DFT results

crystal	space group	functional	result
tetragonal indium(II) selenide	I4/mcm, No. 140	r²SCAN	total magnetic moment per formula unit 0.00 μB
Ca2NiN2	I4/mmm	r²SCAN	magnetic moment per formula unit 0.00 μB
Mg8Hg3RuS12	P1	HSEsol	net moment 0.00 μB per formula unit
MgCu2-type CaAl2	-	GGA-PBEsol	total magnetic moment 0.00 μB/formula unit